Fe4 Ge4 Hf3 in Immm, #71, double counting: fixed, kelvin: 600
functional: PBEsol+DMFT at 600 K with a fixed double counting, paramagnetic
Eg (DMFT, paramagnetic): 0.0 eV
correlation-induced mass enhancement calculated with DMFT: 1.6
γ per formula unit (DMFT): 43.7 mJ/(mol K²)
maximum persistent local magnetic moment along one axis in the paramagnetic state (DMFT): 0.6 Bohr magnetons
largest unscreened (instantaneous) local moment along one axis within DMFT: 1.82 Bohr magnetons

O7 Rh2 Sr3 in I4/mmm, #139, double counting: following, kelvin: 600
functional: PBEsol+DMFT at 600 K, paramagnetic
Eg (DMFT, paramagnetic): 0.0 eV
correlation-induced mass enhancement calculated with DMFT: 1.6
γ per formula unit (DMFT): 40.9 mJ/(mol K²)
maximum persistent local magnetic moment along one axis in the paramagnetic state (DMFT): 0.5 Bohr magnetons
largest unscreened (instantaneous) local moment along one axis within DMFT: 1.38 Bohr magnetons